Simulation summary

1. HfCr6Ge5As (Pm, #6): DFT (r2SCAN) volume of the conventional unit cell 195.1 Å³, number of formula units Z 1
2. Pb4CdS4Te (I4/m): DFT (r2SCAN) conventional cell volume (Z = 2) 543.1 Å³, volume per atom 27.16 Å³
3. NiAg2In3 (P3m1): DFT (r2SCAN) volume of the conventional unit cell 118.5 Å³, number of formula units Z 1
4. Tl2Zr8N7 (P-3m1, #164): r2SCAN+rVV10 unit cell volume 238.0 Å³, number of formula units Z 1
5. InTaSe2 (P-6m2, #187): DFT (r2SCAN) cell volume (Z = 1) 95.68 Å³, volume per atom 23.92 Å³
6. TaV3Pt4 (Fmm2): DFT (r2SCAN) conventional cell volume (Z = 4) 467.8 Å³, volume per atom 14.62 Å³
7. strontium stannate (Cmcm, #63): DFT (r2SCAN) volume of the unit cell 264.7 Å³, number of formula units Z 4
8. TiMo3 (Immm, #71): DFT (LDA) volume of the unit cell 120.5 Å³, number of formula units Z 2
9. CaSiN2 (I-42d): DFT (r2SCAN) conventional cell volume (16 atoms) 191.4 Å³
10. TaAlCo4 (F-43m, #216): PET-OMat-S (machine-learned potential) unit-cell volume 291.9 Å³, number of formula units Z 4
11. BaAl2HfO6 (P-1, #2): DFT (r2SCAN) volume of the conventional unit cell 280.0 Å³, number of formula units Z 2
12. CaPd5As2 (Immm, #71): DFT (r2SCAN) conventional cell volume 279.8 Å³, number of atoms in the cell 16
13. B4AsN3 (P-43m): GFN1-xTB (tight binding) cell volume V 61.93 Å³, number of atoms in the cell 8
14. CuSnBi (F-43m, #216): PET-OMAD-S (machine-learned potential) volume of the conventional unit cell (Z = 4) 284.9 Å³
15. La2TbS4 (I-42d, #122): DFT (r2SCAN) volume of the conventional unit cell (28 atoms) 640.1 Å³
16. Ni3AuSe (Pm-3m): WC cell volume (Z = 1) 77.08 Å³, volume per atom 15.42 Å³